First-principles data

Compound	Symmetry	Theory	Result
alpha-BiFeO3	-	r2SCAN	volume of the conventional unit cell (hexagonal axes, 30 atoms) 373.4 Å³
triclinic Cu2Sn2O5	P1, no. 1	r2SCAN+rVV10	volume of the conventional unit cell (72 atoms) 836.6 Å³
monoclinic Fe3Si4	C2/m, no. 12	SevenNet-l3i5 (machine-learned potential)	volume of the conventional unit cell 174.9 Å³; number of atoms in the cell 14
tetragonal BaSr2AlO	P4/mmm, no. 123	HSE06	volume of the conventional unit cell 146.6 Å³; number of formula units Z 1
Ca6Se5	C2/m	LDA	volume of the conventional unit cell 581.2 Å³; number of formula units Z 2
orthorhombic TlIn4Br5	Immm, no. 71	r2SCAN+rVV10	volume of the conventional unit cell (20 atoms) 706.2 Å³
trigonal PrPa2O6	P-3m1, no. 164	r2SCAN	volume of the conventional unit cell (9 atoms) 125.1 Å³; volume per atom 13.90 Å³
monoclinic Rb2KTaSe4	C2/c, no. 15	r2SCAN	volume of the conventional unit cell 1223 Å³; number of atoms in the cell 32
tetragonal BaMg2PdGa	P4/mmm, no. 123	r2SCAN	volume of the conventional unit cell (5 atoms) 128.1 Å³
Mg3ZnY2Si4	Fmmm	PET-MAD-S 1.6 (machine-learned potential)	volume of the conventional unit cell 769.8 Å³; number of formula units Z 4
rhombohedral BAlAsSb	R3m, no. 160	PBE	volume of the conventional unit cell (hexagonal axes) 254.2 Å³; number of atoms in the cell 12
Ni2B	I4/mcm	PBE0	volume of the conventional unit cell 101.9 Å³; number of formula units Z 4